Calculated properties

* trigonal Hf3VIn2C2 (P3m1): r²SCAN N(EF) with SOC 0.33 per eV per atom
* cubic YIr4In (F-43m): r²SCAN N(EF) with SOC 0.86 per eV per atom
* monoclinic Au8Sn2Si (C2/m): r²SCAN N(EF) with SOC 0.34 per eV per atom
* tetragonal MoCrPt14 (P4/mmm): r²SCAN N(EF) with SOC 1.04 per eV per atom
* tetragonal YSc3Pt4 (P4/mmm): r²SCAN N(EF) with SOC 0.54 per eV per atom, cohesive energy per atom with spin-orbit coupling (SOC) 5.83 eV/atom
* monoclinic Sc3SbPO (P21/m): r²SCAN N(EF) with SOC 0.39 per eV per atom
* monoclinic Pd8PtZn2 (C2/m): r²SCAN N(EF) with SOC 1.07 per eV per atom
* Pb2CuPuS5 (Cmc21): r²SCAN N(EF) with SOC 0.37 per eV per atom